Crystal & Space group & System & Theory & Harmonic heat capacity at 298 K by r2SCAN [J/(mol K)] & experiment \\
\hline
fluorite-type Al$_2$Cu & Fm$\bar{3}$m, No. 225 & - & r²SCAN, harmonic, at constant volume & 66.9 & Al2Cu (I4/mcm): heat capacity 73.56 J/(mol K) (290 to 373 K, mean over 17-100 C) \\
Cu$_2$YKO$_4$ & P4/mmm, No. 123 & - & r²SCAN, harmonic, at constant volume & 166.4 & - \\
W$_2$Mg$_3$TeO$_{12}$ & P2/c, No. 13 & element: Te & r²SCAN, harmonic, at constant volume & 320 & - \\
CdRbP & P6$_3$/mmc, No. 194 & - & r²SCAN, harmonic, at constant volume & 71.4 & - \\
cubic CaZrF6 & Fm-3m & - & r²SCAN, harmonic, at constant volume & 170.4 & - \\
CdKP & P$\bar{6}$m2, No. 187 & element: K & r²SCAN, harmonic, at constant volume & 71.1 & - \\
Ca$_3$NaSbO$_6$ & R$\bar{3}$c, No. 167 & element: Sb & r²SCAN, harmonic, at constant volume & 220 & - \\
BiLaO$_2$Te & I4mm, No. 107 & - & r²SCAN+D4, harmonic, at constant volume & 112.5 & - \\
LuScRh2 & Fm-3m & - & r²SCAN, harmonic, at constant volume & 95.2 & - \\
W$_2$ScKO$_8$ & C2/c, No. 15 & - & r²SCAN, harmonic, at constant volume & 223 & - \\
K$_2$Mg$_2$C$_3$O$_9$ & P6$_3$/mmc, No. 194 & - & r²SCAN+rVV10, harmonic, at constant volume & 258 & - \\
AuPt$_2$La$_4$ & Fdd2, No. 43 & - & r²SCAN, harmonic, at constant volume & 172.2 & - \\